Computed values

Formula, Space group, System, experiment, Theory, Remark, Result
FeNb2S4, P-3m1, -, -, r2SCAN+rVV10, -, d(log moment)/d(log volume) 0.07; incompressibility K 65.3 GPa
Mg2CdTe3, Cc, conduction electrons, -, r2SCAN + spin-orbit coupling, -, Seebeck coefficient at 300 K and a carrier concentration of 1e+18 cm⁻³ -275 uV/K; Seebeck coefficient at 300 K and a carrier concentration of 1e+19 cm⁻³ -108 uV/K; Seebeck coefficient at 300 K and a carrier concentration of 1e+20 cm⁻³ -28 uV/K
TlInF4, C2/c, -, -, r2SCAN meta-GGA, -, minimum indium–fluorine bond distance d_min 2.03 angstrom; minimum thallium–fluorine bond distance d_min 2.57 angstrom
rhombohedral Bi2Se3(0001) covered by tetragonal WSi2(101), -, -, -, r2SCAN+rVV10 with HSE06 band edges, this method failed a lab check: a barrier's change between two metals on one substrate, Schottky barrier to the valence band 0.86 eV
K5EuTaP4, Cc, -, -, r2SCAN+rVV10, -, local magnetic moment on Eu 6.84 μB
Ge5S2Se2Te, R3m, "(11-20) surface, 7.8 Å film", -, HSE06 hybrid DFT, -, surface ionization potential (IP) 5.2 eV
Au, Im-3m, "(211) surface, ending in half a plane of Au over Au", -, r2SCAN meta-GGA, -, direction-averaged surface stress (tensile positive) 1.7 N/m
SrLaFeTiO6, F-43m, -, -, r2SCAN+U, -, "theoretical smallest direct band-gap energy Eg,dir 2.53 eV"
GaAl2VO6, R3, -, -, r2SCAN+U and HSE06, signs depend on the cell's orientation, piezoelectric coefficient d11 -2.8 pC/N; piezoelectric coefficient d14 1.8 pC/N; piezoelectric coefficient d15 5.7 pC/N; piezoelectric coefficient d22 0.2 pC/N; piezoelectric coefficient d31 0.0 pC/N; piezoelectric coefficient d33 2.3 pC/N
yttrium(III) fluoride (YF3), P63/m, substitutional Zr impurity at the Y site (Zr(Y)), -, r2SCAN with HSE06 band edges, -, ZPL for capture of a valence-band hole (initial charge state 0) 7.63 eV; E_rel (h⁺ capture at q = 0) 1.88 eV; mean energy of the phonons coupled to hole capture by a centre of charge 0 45 meV; lower bound on the electron–phonon coupling strength (Huang–Rhys S) for hole capture at defect charge 0 41.7; classical barrier ΔEb for non-radiative hole capture in the 0 charge state 4.40 eV; luminescence band maximum for radiative capture of a hole by the defect with charge 0 5.75 eV
Zn2MnSbO6, P1, -, -, r2SCAN+U, -, 5p-projected electron count per Sb site in the occupied bands 1.1; mean energy of the filled antimony 5p states measured from the valence band edge -5.39 eV; 2p-projected electron count per O site in the occupied bands 5.2; mean energy of the filled oxygen 2p states measured from the valence band edge -3.17 eV
La3Al5S12, Ia-3d, at 300 K, -, r2SCAN meta-GGA, -, κL (isotopically pure) 3.7 W/(m K); isochoric heat capacity Cv 1.67 MJ/(m³ K); Cv-weighted anharmonic phonon linewidth as % of frequency 1.5; 100 × F_cubic/F_harmonic at classical thermal displacements 18
MgCd3Te4, I-42m, Cd on the Te site (Cd(Te)), -, DD-RSH-CAM, further charges may be stable, (2+/0) level relative to the valence band maximum 1.47 eV; (2+/0) level's depth below the conduction band minimum 1.01 eV; (0/1-) level relative to the valence band maximum 2.28 eV; (0/1-) level's depth below the conduction band minimum 0.20 eV; (1-/2-) level relative to the valence band maximum 2.41 eV; (1-/2-) level's depth below the conduction band minimum 0.07 eV
Na2AsF5, I4mm, -, -, r2SCAN meta-GGA, -, cell volume per atom 13 Å³/atom
zinc-blende ZnSe, F-43m, Al on Zn's site next to N on Se's site, -, r2SCAN meta-GGA, -, "E_bind (Al(Zn)¹⁺ + N(Se)¹⁻ → (Al(Zn)-N(Se))⁰, isolated defects minus complex) 0.98 eV"
V2AuSn, I4/mmm, -, -, r2SCAN meta-GGA, -, net spin moment 0.0 μ_B/atom
Ba3FeSbO7, I4mm, -, -, r2SCAN+U and HSE06, -, maximum e33 over all directions 1.07 C/m²; highest longitudinal piezoelectric charge constant d 11.0 pC/N; maximum shear piezoelectric coefficient d 9.1 pC/N; magnitude of the hydrostatic piezoelectric strain constant 7.5 pC/N; largest longitudinal piezoelectric voltage constant 84.9 mV m/N; maximum k_t² 7.6 %
amorphous Co57B31Sc12, -, -, -, r2SCAN meta-GGA, a learned potential made the glass, density ρ 6.848 g/cc; formation energy per atom -0.161 eV/atom
TeO2, Ima2, -, "TeO2 (P41212): refractive index = 2.332 (at 488 nm, in the basal plane), refractive index = 2.41 (along c)", r2SCAN shifted to the HSE06 gap, -, refractive index along the a axis at 589 nm 2.30; refractive index nb at 589 nm 2.21; refractive index n in the crystallographic c direction at λ = 589 nm 2.02
cubic SnTe(100)/tetragonal Ba2ZrO4(001), -, -, -, r2SCAN+rVV10, -, W_sep 0.58 J m-2; shortest interfacial contact distance 2.06 angstrom; interface dipole (ID) 1.75 eV
SnSi6C, P3m1, at 5 GPa, -, HSE06 hybrid DFT, -, lowest q = 0 optical phonon frequency ν_opt (minus sign if imaginary) 29.04 cm^-1
Sc3Cu4Sn2, P31m, "Fe substituting for Cu (9-fold site), 1 in 12", -, r2SCAN+rVV10, -, electronic density of states near the Fermi level (within about 0.4 eV) 0.571 states/eV per atom; spin polarization near EF -5.22 %; total spin moment ms of the cell 2.857 μB; largest single-site spin moment (m_max) 2.909 μB
Sr4FeRuO8, Cmmm, -, -, r2SCAN+U, -, hole effective mass along the c axis 2.5 m0; hole effective mass along the b axis 3.6 m0; a-axis hole effective mass 4.1 m0
Rb3Cd2PdF9, P-3m1, -, -, r2SCAN meta-GGA, -, hole effective mass in the ab plane 1.5 m0; hole effective mass along the c axis 2.3 m0